1. Al3Rh2Ru (No. 123): MS-PBEl heat of formation -1.06 eV per atom